Calculated properties

tetragonal PtLi$_{2}$NaH$_{3}$ in P4/mmm | DFT-r2SCAN | net moment per formula unit: 0.00 μB
monoclinic Cd$_{2}$Ge$_{2}$Sb$_{3}$P in C2 | r2SCANh | net moment per formula unit: 0.00 μB
Mg4TiN4 in P-1 | r2SCANh | net moment per formula unit: 0.00 μB
TiNbBi2 in P4mm | r2SCAN+D4 | net moment per formula unit: 0.00 μB
monoclinic C$_{4}$H$_{12}$CuN$_{2}$O$_{4}$ in P2$_{1}$/c | PBEsol+D3(BJ) | net moment per formula unit: 1.00 μB
Rb4Sc3PuTe8 in R-3m | r2SCAN+rVV10 | net moment per formula unit: 0.00 μB
orthorhombic Cu$_{2}$GeSe$_{2}$S in Imm2 | DFT-r2SCAN | net moment per formula unit: 0.00 μB
monoclinic WIrAg$_{2}$O$_{6}$ in P2$_{1}$/m | DFT-r2SCAN | net moment per formula unit: 0.00 μB
B19 TiPt in Pmma | r2SCANh (remark: in its own antiferromagnetic order) | net moment per formula unit: 0.00 μB
orthorhombic PtRhFe$_{4}$ in Cmmm | DFT-r2SCAN | net moment per formula unit: 13.55 μB
Na3SnSbO6 in P1 | DFT-r2SCAN | net moment per formula unit: 0.00 μB
CuScS2 in P63mc | DFT-r2SCAN | net moment per formula unit: 0.00 μB
Rb2IrCl2Br4 in I4/mmm | MS-PBEl (remark: another spin order may be lower) | net moment per formula unit: 1.00 μB
RbAu4In2 in I4/mcm | DFT-PBE | net moment per formula unit: 0.00 μB
monoclinic MnLiKO$_{2}$ in C2/m | DFT-r2SCAN | net moment per formula unit: 0.00 μB
tetragonal ZrLaAs in I4/mmm | DFT-r2SCAN (remark: the magnetic order is undecided) | net moment per formula unit: 0.00 μB
cubic FeH$_{3}$ in Pm-3m | WC (remark: other calculations of this phase find no net moment) | net moment per formula unit: 0.57 μB
tetragonal Ac$_{2}$BaS$_{4}$ in I-42d | DFT-r2SCAN | net moment per formula unit: 0.00 μB
orthorhombic TiPdO$_{2}$ in Pmma | r2SCAN+U+rVV10 (remark: the magnetic order is undecided) | net moment per formula unit: 0.17 μB
orthorhombic MnBaF$_{4}$ in Cmc2$_{1}$ | r2SCAN+U | net moment per formula unit: 0.00 μB
monoclinic CuMnY in C2/m | DFT-r2SCAN | net moment per formula unit: 0.00 μB
monoclinic Ni$_{3}$Pt in P2/m | DFT-PBE | net moment per formula unit: 2.08 μB
monoclinic SbSO$_{4}$Cl in P2$_{1}$/m | DFT-r2SCAN | net moment per formula unit: 0.00 μB
tetragonal SiS2 in I-42d | r2SCAN+rVV10 | net moment per formula unit: 0.00 μB
orthorhombic CoCd$_{2}$O$_{4}$ in Fddd | r2SCAN+U | net moment per formula unit: 0.00 μB
trigonal SnRu$_{2}$MnSc$_{2}$ in P-3m1 | PBEsol+SOC (remark: another spin order may be lower) | net moment per formula unit: 2.83 μB
rhombohedral CuF$_{3}$ in R-3c | DFT-r2SCAN | net moment per formula unit: 0.00 μB
rhombohedral AgCo$_{4}$Ru$_{2}$ in R3m | optPBE-vdW (remark: another spin order may be lower) | net moment per formula unit: 5.77 μB
rhombohedral BiLiO$_{3}$ in R-3 | DFT-r2SCAN | net moment per formula unit: 0.00 μB
triclinic RhCr$_{8}$Sc$_{7}$Te$_{8}$O$_{48}$ in P-1 | r2SCAN+U | net moment per formula unit: 0.00 μB
Tl2Mn(PO4)2(OH)2 in P21/c | r2SCAN+U (remark: the magnetic order is undecided) | net moment per formula unit: 0.00 μB
trigonal NiCo$_{6}$Ge$_{2}$Si$_{2}$ in P3m1 | SCAN (remark: another spin order may be lower) | net moment per formula unit: 6.68 μB